Calculated properties

WNCl3 (P-1); r2SCAN+rVV10; volume of the conventional unit cell: 494.2 Å³; number of atoms in the cell: 20